DFT results

[r2SCAN] CsAgCdH4 (F-43m): density = 3.90 g/cm³, energy above competing phases = 98 meV/atom, cohesive energy = 2.04 eV/atom
[r2SCAN] BeCaSiO4 (P-1): density = 3.07 g/cm³, energy above competing phases = 10 meV/atom, cohesive energy = 6.32 eV/atom
[r2SCAN+rVV10] Al3ScC3 (R3m): density = 3.31 g/cm³, cohesive energy = 5.99 eV/atom
[r2SCAN] Cu8Zr3P7 (R-3m): density = 6.11 g/cm³, energy above competing phases = 2 meV/atom, cohesive energy = 4.66 eV/atom, states at Fermi level = 0.14 per eV per atom
[r2SCAN] ScGeB (Cmcm): density = 4.98 g/cm³, energy above competing phases = 290 meV/atom, cohesive energy = 5.15 eV/atom, states at Fermi level = 0.51 per eV per atom
[r2SCAN+U] CoLaCaO4 (Cmmm): density = 5.91 g/cm³
[r2SCAN+U+rVV10] MnMoBr5 (C2/m): density = 4.30 g/cm³, energy above competing phases = 55 meV/atom
[r2SCAN] iron selenide (Pnma): density = 6.55 g/cm³, energy above competing phases = 130 meV/atom, cohesive energy = 3.88 eV/atom, states at Fermi level = 0.09 per eV per atom [experiment: FeSe (P4/nmm): density 6.7 g/cm³ (300 K), cohesive energy 707 kJ/mol (heats of formation)]